[r²SCAN+rVV10] orthorhombic As1 Sb2 Se1 Sn4 [Fmm2]: Se 4p partial density of states at the Fermi level per eV per Se atom = 0.16
[DFT-PBEsol] orthorhombic intermetallic SrCaPt2Al6 [Amm2]: compression modulus = 82 GPa
[DFT-HSE06] BaTa2O6 [P-31m], +0.8% biaxial strain in the (0001) plane: theoretical electronic band gap = 5.77 eV [experiment: unstrained BaTa2O6 (orthorhombic): band gap = 4.1 eV]
[r²SCAN with spin–orbit coupling] monoclinic tin sesquioxide [C2/m], n-type conduction: maximum PF/τ at room temperature with a Seebeck coefficient of at least 100 μV/K in magnitude = 4.9 ×10¹⁰ W/(m K² s), maximum PF/τ at 600 K with a Seebeck coefficient of at least 100 μV/K in magnitude = 13 ×10¹⁰ W/(m K² s), maximum PF/τ at 900 K with a Seebeck coefficient of at least 100 μV/K in magnitude = 32 ×10¹⁰ W/(m K² s)
[r²SCAN with spin–orbit coupling] tetragonal cadmium beryllium telluride CdBe4Te5 [I-4m2], hole carriers: thermoelectric power at 600 K and a carrier density of 1e+18 cm⁻³ = 544 μV/K, thermoelectric power at 600 K and a carrier density of 1e+19 cm⁻³ = 351 μV/K, thermoelectric power at 600 K and a carrier density of 1e+20 cm⁻³ = 184 μV/K, thermoelectric power at 600 K and a carrier density of 1e+21 cm⁻³ = 68 μV/K
[DFT-r2SCAN] monoclinic K3 O3 P1 S1 [P21/m]: hole eff. mass (b direction) = 6.3 m_e, hole effective mass at 16° from the a axis = 22 m_e
[DFT-PBEsol] monoclinic indium gallium telluride In7GaTe8 [C2], neutral V_In (site 4 of 5), 32-atom cell: mean radial shift ⟨Δr⟩ of the defect's first neighbours (negative if inward) = -0.064 Å, max. displacement of host atoms = 0.429 Å
[DFT-r2SCAN] monoclinic silver zinc phosphate [P21/c]: r.m.s. amplitude of vibration of phosphorus parallel to the a axis at 298 K = 0.098 Å, r.m.s. amplitude of vibration of phosphorus parallel to the b axis at 298 K = 0.094 Å, root mean square atomic displacement (P, ∥ c, 298 K) = 0.098 Å, r.m.s. amplitude of vibration of oxygen parallel to the a axis at 298 K = 0.132 Å, r.m.s. amplitude of vibration of oxygen parallel to the b axis at 298 K = 0.131 Å, root mean square atomic displacement (O, ∥ c, 298 K) = 0.128 Å
[r²SCAN and r²SCAN+rVV10] BaSe2 [C2/c]: highest polar LO phonon frequency = 159 cm⁻¹
[vdW-DF3-opt1] tetragonal Al5 Si1 Te4 [I4/m] (remark: doubtful: it includes the strain energy of another functional's geometry): formation energy = -0.18 eV per atom
[DFT-r2SCAN] GeIrO4 [Cmmm]: elastic shear modulus = 116 GPa, Young modulus = 303 GPa
[MACE-MPA-0 (machine-learned potential)] LiIBr2 [P63/mmc], -1% uniaxial strain along [1-100]: mean atomic volume = 30.8 Å^3/atom
[rVV10] monoclinic Hf2 S1 Se5 Sn1 [Cm], isolated sheet, 1 layer: cleaving energy = 0.36 J m-2
[DFT-r2SCAN] orthorhombic intermetallic Ca5Rh [Pnma]: g(E_F) = 0.65 per eV per atom
[rev-vdW-DF2] α-mercury sulfide: lowest optical phonon frequency at Γ (imaginary shown as negative) = 36.14 cm⁻¹
[DFT-r2SCAN] cubic intermetallic HfPdAgIn [F-43m]: occupation n_5s per In atom = 1.1, band center ε_5s − E_F of occupied In states = -6.58 eV, occupation n_5p per In atom = 2.6, band center ε_5p − E_F of occupied In states = -3.12 eV